Simulation summary

With DFT (r2SCAN), we obtain for IrMg₃Ba [Pm3̄m] an energy above the hull (EAH) of 20 meV atom⁻¹, a cohesive energy per atom of 3.13 eV per atom, an electronic density of states at the Fermi level N(EF) of 0.55 per eV per atom, a bare Sommerfeld coefficient of 6.45 mJ/(mol K²), a density ρ of 4.95 g cm⁻³ and a formation enthalpy with spin-orbit coupling of -0.258 eV per atom.
Calculations on W₂NbTa₃ [P4/mmm] with DFT (r2SCAN) yield an energy above the hull (EAH) of 13 meV atom⁻¹, a cohesive energy per atom of 7.77 eV per atom, an electronic density of states at the Fermi level N(EF) of 0.95 per eV per atom, a bare Sommerfeld coefficient of 13.44 mJ/(mol K²), a density ρ of 16.13 g cm⁻³ and a formation enthalpy with spin-orbit coupling of -0.061 eV per atom.
Calculations on Y3Rh2Ir7 [R-3m] with DFT (r2SCAN) yield an energy above the hull (EAH) of 0.0 meV atom⁻¹, a cohesive energy per atom of 6.76 eV per atom, an electronic density of states at the Fermi level N(EF) of 0.89 per eV per atom, a bare Sommerfeld coefficient of 25.2 mJ/(mol K²), a density ρ of 14.45 g cm⁻³ and a formation enthalpy with spin-orbit coupling of -0.679 eV per atom.
Calculations on Ni₂Mg₃Si₃ [Cmcm] with DFT (r2SCAN) yield an energy above the hull (EAH) of 18 meV atom⁻¹, a cohesive energy per atom of 3.90 eV per atom, an electronic density of states at the Fermi level N(EF) of 0.34 per eV per atom, a bare Sommerfeld coefficient of 6.40 mJ/(mol K²) and a density ρ of 3.78 g cm⁻³.
With DFT (r2SCAN), we obtain for GaCu₂Pt₃ [Cmmm] an energy above the hull (EAH) of 12 meV atom⁻¹, a cohesive energy per atom of 5.02 eV per atom, an electronic density of states at the Fermi level N(EF) of 0.31 per eV per atom, a bare Sommerfeld coefficient of 4.38 mJ/(mol K²), a density ρ of 15.71 g cm⁻³ and a formation enthalpy with spin-orbit coupling of -0.382 eV per atom.
With DFT (r2SCAN), we obtain for Ca2MgNi2 [Immm] an energy above the hull (EAH) of 39 meV atom⁻¹, a cohesive energy per atom of 3.12 eV per atom, an electronic density of states at the Fermi level N(EF) of 0.48 per eV per atom, a bare Sommerfeld coefficient of 5.70 mJ/(mol K²) and a density ρ of 3.53 g cm⁻³.
With DFT (r2SCAN), we obtain for Au₂CaGe [Pnma] an energy above the hull (EAH) of 37 meV atom⁻¹, a cohesive energy per atom of 3.79 eV per atom, an electronic density of states at the Fermi level N(EF) of 0.44 per eV per atom, a bare Sommerfeld coefficient of 4.12 mJ/(mol K²), a density ρ of 10.42 g cm⁻³ and a formation enthalpy with spin-orbit coupling of -0.597 eV per atom.
With DFT (r2SCAN), we obtain for Zr7Co2Pd2 [Imm2] an energy above the hull (EAH) of 89 meV atom⁻¹, a cohesive energy per atom of 5.52 eV per atom, an electronic density of states at the Fermi level N(EF) of 0.90 per eV per atom, a bare Sommerfeld coefficient of 23.4 mJ/(mol K²) and a density ρ of 7.49 g cm⁻³.